r2SCAN predicts that V5Al2C3 in R-3m has a volume of the conventional unit cell (hexagonal axes) of 337.8 Å³ and a number of atoms in the cell of 30.
r2SCAN gives rhombohedral AgAu3Ga4O8 in R-3m a volume of the conventional unit cell (hexagonal axes) of 576.8 Å³ and a number of formula units Z of 3.